Simulation summary

compound & symmetry & functional & remark & result \\
\hline
K$_2$CaZnF$_6$ (potassium calcium zinc fluoride) & Fm$\bar{3}$m & r2SCAN & without LO-TO splitting & highest zone-center phonon frequency 525 cm-1 \\
Na3AgNp2Te6 & C2/m & r2SCAN+rVV10 & - & energy above hull 69 meV/atom; cohesive energy 3.61 eV/atom; density 6.36 g/cm³; formation energy with spin-orbit coupling -0.982 eV/atom \\
triclinic C₁₃H₉N₂O₃ReS & P-1 & r2SCAN+rVV10 & - & energy above hull 221 meV/atom; cohesive energy 5.41 eV/atom; density 2.31 g/cm³; formation energy with spin-orbit coupling -0.214 eV/atom \\
RbAgO$_2$ (rubidium silver oxide) & Cmcm & r2SCAN & - & distance to the next valence band 0.00 eV \\
intermetallic La$_4$YMg & P4/mmm & r2SCAN & - & magnetisation 0.013 T; spin polarisation at Fermi level 19 % \\
ScHf$_2$Sb (scandium hafnium antimonide) & Cmcm & r2SCAN & - & bulk modulus 94 GPa \\
Rb3BAs2 & C2/c & r2SCAN+rVV10 & - & elastic constant (C44) 9.8 GPa; elastic constant (C55) 11.2 GPa; elastic constant (C66) 7.0 GPa; elastic constant (C15) -6.3 GPa; elastic constant (C25) 1.5 GPa; elastic constant (C35) 1.1 GPa \\
intermetallic La$_2$Ir$_2$Ni & Immm & r2SCAN & - & longest distance from Ni to its first shell of neighbours 2.541 Å \\
trigonal Al1 Cl6 In2 Na1 & P3̄m1, No. 164 & HSE06 & - & calculated band gap 4.54 eV \\
Sr2GdSbO6 & P21/c & r2SCAN & - & distance to the next valence band of its spin 0.02 eV \\
thortveitite-type nickel pyroarsenate & - & r2SCAN+U & - & elastic constant (C44) 84.8 GPa; elastic constant (C55) 60.5 GPa; elastic constant (C66) 48.5 GPa; elastic constant (C15) 16.0 GPa; elastic constant (C25) 16.0 GPa; elastic constant (C35) 4.3 GPa \\
V2Ni3 & Cmcm & r2SCAN+rVV10 & doubtful: it includes the strain energy of another functional's geometry & formation energy -0.18 eV/atom \\